DFT results

Q: What does DFT-r2SCAN give for a neutral N vacancy in Hf2InN in P63/mmc?
A: The change of the net moment by a vacancy is 0.00 μB.

Task: estimate the DFT-r2SCAN result for a neutral La vacancy in La2Pt3Si in Pmm2.
Answer: change of the net moment by a vacancy 0.00 μB